Task: estimate the r²SCAN result for He_i in Y2TeO6 in P321.
Answer: He–host binding energy for a single guest atom -0.66 eV, excess volume of the cell with one added He atom over the pristine cell 1.7 Å^3 and change in total magnetization of the cell upon insertion of one He atom 0.00 μB

Q: What does r²SCAN give for Al5O6(BO3) in Cmc21 (remark: signs depend on the cell's orientation)?
A: The piezoelectric charge coefficient d15 is 0.2 pC/N, the piezoelectric charge coefficient d24 is 1.3 pC/N, the piezoelectric charge coefficient d31 is -0.1 pC/N, the piezoelectric charge coefficient d32 is 0.9 pC/N and the piezoelectric charge coefficient d33 is -0.9 pC/N.

Q: What does r²SCAN give for cesium tetrafluoroarsenate(III) in P2_1?
A: The avg. on-site spring constant k of Cs is 31 N/m, the avg. on-site spring constant k of As is 403 N/m and the avg. on-site spring constant k of F is 116 N/m.

Task: estimate the r²SCAN result for Zr3Zn in Pm-3n.
Answer: net spin moment 0.00 μ_B/atom